Computed values

Q: What does r2SCAN+U give for EuCmZrVO6 (Cm)?
A: The net magnetic moment is 2 μB per formula unit, the saturation magnetisation μ_0M_s is 0.18 T and the spin polarization at the Fermi level is 100 %.

Q: What does DFT (r2SCAN) give for Cm(CN2)F (Cmcm)?
A: The net magnetic moment is 0.00 μB per formula unit.